Simulation summary

We ran r2SCAN on CsCl-type SbU and found that its cell volume (2 atoms) is 53.12 Å³.
We ran r²SCAN+U+rVV10 on C₂FeO₆Rb (R3) and found that its cell volume V (hexagonal axes, Z = 3) is 401.1 Å³.
When α-MgH2 (P42/mnm) is calculated with PW91, the conventional cell volume (6 atoms) is 60.83 Å³.
We ran PBEsol on Al₂In₃P₂Sb₃ (R3m) and found that its unit cell volume (hexagonal axes) is 857.1 Å³, its number of formula units Z is 3 and its volume per atom is 28.57 Å³.
We ran MACE-MPA-0 (machine-learned potential) on YTiGe (P4/nmm) and found that its cell volume V (Z = 2) is 125.4 Å³.
When CaGeNi₂Si (P4/nmm) is calculated with HSE06, the cell volume V is 155.3 Å³ and the number of formula units Z is 2.
When Bi₄BrCl₃ (Cm) is calculated with r²SCAN+D4, the cell volume V is 527.0 Å³ and the number of formula units Z is 2.
When AgCd₂Y (Imm2) is calculated with SevenNet-0 (machine-learned potential), the cell volume is 179.4 Å³ and the number of atoms in the cell is 8.
When KLi₆O₆V (R3̄m) is calculated with PBE+U, the unit cell volume (hexagonal axes, 42 atoms) is 407.4 Å³.
When hexagonal La2O3 (P-3m1) is calculated with SevenNet-l3i5 (machine-learned potential), the volume of the unit cell (5 atoms) is 83.03 Å³.
We ran MACE-MPA-0 (machine-learned potential) on Hf₃Mg₂ (R3̄m) and found that its unit cell volume (hexagonal axes) is 324.3 Å³ and its number of atoms in the cell is 15.
We ran r²SCAN+rVV10 on Ca₅Rb₂Sr₂ (P3̄m1) and found that its cell volume (9 atoms) is 472.2 Å³.
We ran HSE06+D3(BJ) on 3R-NbSe₂ and found that its cell volume V (hexagonal axes, Z = 3) is 181.9 Å³.
We ran PET-OMAD-S (machine-learned potential) on PtSe₈Sn₂Zr (C2/m) and found that its volume of the unit cell (Z = 2) is 597.2 Å³ and its volume per atom is 24.88 Å³.
We ran HSE06 on BrFr₆IO₂ (P6̄m2) and found that its volume of the unit cell is 432.2 Å³ and its number of formula units Z is 1.
When Ge₂W (I4/mmm) is calculated with PBE, the cell volume is 92.58 Å³ and the number of atoms in the cell is 6.
When CsGaH₂ (Cmcm) is calculated with r2SCAN, the volume of the unit cell (16 atoms) is 359.0 Å³.
When CdHg₃S₂Te₃Zn (Pm) is calculated with r2SCAN, the volume of the unit cell is 600.3 Å³ and the number of formula units Z is 2.
When AlGa₃Sb₄ (P4̄3m) is calculated with PBEsol, the conventional cell volume is 230.0 Å³, the number of formula units Z is 1 and the volume per atom is 28.75 Å³.
When BiSbSeTe2 (Imm2) is calculated with PBE, the conventional cell volume is 628.1 Å³, the number of formula units Z is 4 and the volume per atom is 31.41 Å³.
We ran r2SCAN on Ti2Pd9Pt (P4/mmm) and found that its unit cell volume is 178.4 Å³ and its number of atoms in the cell is 12.
When C15 Al₂Sc is calculated with BLYP, the volume of the conventional unit cell is 447.6 Å³ and the number of formula units Z is 8.
When rock-salt PbSe (Fm3̄m) is calculated with GAM, the unit-cell volume (8 atoms) is 259.9 Å³.
We ran r2SCAN on cubic Laves phase LaAl2 (Fd-3m) and found that its unit cell volume is 535.4 Å³, its number of atoms in the cell is 24 and its volume per atom is 22.31 Å³.